Calculated properties

C20H28Br2N8 (P-1, no. 2) was studied in r2SCAN+rVV10, where its ΔE_hull equals 238 meV per atom, its cohesive energy E_c equals 4.55 eV/atom and its density equals 1.69 g cm⁻³.
Within r2SCAN with HSE06 band edges, interstitial Ta in LaTaO4 (Cmc21) (in the growth that favours it most) (remark: further charges may be stable; The perfect crystal gains by a distortion that a defect or a carrier set off in another calculation, so it is probably unstable at 0 K, and these numbers are for the undistorted form) is found to have a defect formation energy ΔH_D,q (q = +5, E_F = E_V) of -17.14 eV.
Within HSE12s, a (110)-oriented V5Cr3 surface (P4/mmm, no. 123) (thickness t = 10.2 Å) is found to have a computed VBM–CBM gap of 0.00 eV.
Within r²SCAN, Ba2GaSn4 (P21/m) is found to have a free-carrier plasma frequency of 2.32 eV, a v_F,rms of 5.17 ×10⁵ m/s, a product of resistivity and mean free path of 49.3 ×10⁻¹⁶ Ω m², a plasma frequency along the direction where it is lowest of 1.40 eV, a max. plasma freq. of 3.27 eV and a figure of merit ρλ along the optimal transport axis of 26.3 ×10⁻¹⁶ Ω m².
Within HSE06, a neutral O monovacancy in olivine Mg2GeO4 (oxygen-rich environment) is found to have an E_form of 4.17 eV.
Within r²SCAN, RbSmP4O12 (C2/c, no. 15) is found to have an optical permittivity ε_opt of 2.59, an ionic contribution to the dielectric constant of 4.36, a refractive index (RI) of 1.61, a refractive index anisotropy (Δn) of 0.003, an electronic zero-frequency reflectivity R(0) of 0.055 and an α_e of 20.5 Å³ per formula unit.
Within r²SCAN, SrAu2Zn3 (P6/mmm) is found to have a bulk modulus B of 81 GPa.
Within PET-OMAD-S (machine-learned potential), Li2YLuS4 (I-4m2, no. 119) is found to have a bulk modulus B of 57 GPa.
Within r²SCAN, V3Co4Zn (P4/mmm, no. 123) is found to have a N(E_F) of 0.67 per eV per atom.
Within r²SCAN, the (110) surface of BiIrSe (P213) (ending in half a plane of Se over Ir) is found to have a surface energy γ of 1.17 J/m2.
Li incorporated on the Ca sublattice in pseudowollastonite (CaSiO3) (C2/c, no. 15) (4e (0, 0.66, 0.25)) was studied in r2SCAN with HSE06 band edges (remark: further charges may be stable), where its (0/-) charge transition level above the VBM equals 1.78 eV and its (0/-) charge transition level below the CBM equals 4.76 eV.
Within r²SCAN, HfV3O6 (R-3, no. 148) (keeping the HfNb3O6 lattice) is found to have a mean nearest-neighbor separation of 2.010 angstrom and a mean bond length between the V site and its 5 nearest neighbours of 2.055 angstrom.
Within r2SCAN+U, Ba8V7O22 (C2/m, no. 12) is found to have a magnetic moment per atom of 0.19 μB per atom.
Al incorporated on the Sn sublattice in Ag2BeSnSe4 (I-42m, no. 121) (at the allowed chemical potentials that minimize its formation energy) was studied in r2SCAN+rVV10 with HSE06 band edges (remark: further charges may be stable), where its defect formation energy ΔH_D,q (q = -1, E_F = E_V) equals 0.61 eV.
Ni2CoGe (P4/mmm) was studied in r²SCAN, where its absorption cross section per unit volume of a small sphere in water from 400 to 700 nm equals 14 μm²/μm³ and its absorption cross section per unit volume of a small sphere in water from 700 to 1350 nm equals 2.8 μm²/μm³.
Sc2HfTiRu2Co2 (P4mm) (+3.38% shear strain between [001] and [110]) was studied in LDA, where its electronic density of states near the Fermi level (within about 0.2 eV) equals 0.414 states/eV per atom and its max. atomic spin moment m_s equals 0.000 Bohr magnetons.
LiO8 (Cm, no. 8) was studied in PBEsol (remark: doubtful: the cells may differ in a second way, such as a distortion that only some of them made, so their differences needn't come from the stated change; without LO-TO splitting), where its highest-frequency Γ mode without LO–TO splitting equals 1511 1/cm.
Within r²SCAN, V2MoRe (F-43m, no. 216) (remark: without LO-TO splitting) is found to have a highest-frequency Γ mode without LO–TO splitting of 308 1/cm.
Within r²SCAN, PaCu2Sn (P63/mmc) is found to have an optical dielectric constant (real part, 633 nm) of 1.5 and an imaginary part of the dielectric function at 633 nm of 22.
Within r2SCAN+rVV10 shifted to the HSE06 gap, CrPSe2S2 (C2/m, no. 12) is found to have a principal index of refraction at λ = 589 nm with vibration direction 4° from c of 2.88, a b-axis refractive index at 589 nm of 3.46 and a refractive index nearly perpendicular to (100) at a wavelength of 589 nm of 3.66.
Within r2SCAN+rVV10, C14H16O3S (P-1, no. 2) is found to have a ΔE_hull of 148 meV per atom, a cohesive energy E_c of 4.84 eV/atom and a density of 1.38 g cm⁻³.
TiVNi2Si4 (P4/mmm, no. 123) was studied in PBEsol, where its lowest optical phonon frequency at Γ (imaginary shown as negative) equals 68.81 1/cm.
Within HISS+SOC, Mg3Cu2ZnSi2 (P3m1, no. 156) (keeping the Mg3Ir2ZnSi2 lattice) is found to have an electronic density of states near the Fermi level (within about 0.2 eV) of 0.248 states/eV per atom.
CaMg2F6 (C2/m, no. 12) (T/K = 300) was studied in r²SCAN, where its κ_L along a equals 4.4 W/(m·K), its κ_ph ∥ b equals 6.6 W/(m·K) and its c-axis lattice thermal conductivity equals 4.4 W/(m·K).
Tl2LiMnH6 (P-3m1) was studied in LDA, where its electronic density of states near the Fermi level (within about 0.4 eV) equals 0.284 states/eV per atom, its spin polarization around the Fermi energy equals -97.72 % and its max. atomic spin moment m_s equals 2.057 Bohr magnetons.
B5C2 (P21/c) was studied in AFQMC on cohesion (against r2SCAN), where its AFQMC correction to E_coh equals -0.16 eV/atom.
Within r2SCAN+rVV10 shifted to the HSE06 gap, C16H12BClN2 (P2_1, no. 4) is found to have a computed energy difference ΔE (absorption onset minus band gap) of 0.40 eV, a direct absorption onset at α = 10 μm⁻¹ of 3.20 eV, a direct absorption coefficient at 589 nm of 0.00 per μm and an ideal solar cell efficiency for a 0.5 μm thick absorber with direct absorption only of 5.4 %.
Within r²SCAN, Ba2Cu4InGe3 (P-4m2) is found to have a mean atomic volume of 20.8 Å³/atom.
Within r2SCAN+rVV10 with HSE06 band edges, Sc vacancy in ScSbSe3 (P21/m) (in the growth that favours it most) (remark: further charges may be stable) is found to have a defect formation energy ΔH_D,q (q = -3, E_F = E_V) of 0.94 eV.
a (210)-oriented SnGe25Si14 surface (P-4, no. 81) was studied in r²SCAN (remark: may be polar), where its surface energy γ equals 1.32 J/m2.
NiCu2Zn (I-4m2, no. 119) was studied in r²SCAN, where its L* (CIELAB colour) equals 85, its a* value equals -1, its color parameter b* equals 4 and its colour coordinate C* (CIELAB) equals 4.
Li2CuUS4 (P2/m) was studied in HSE06, where its computed VBM–CBM gap equals 0.55 eV.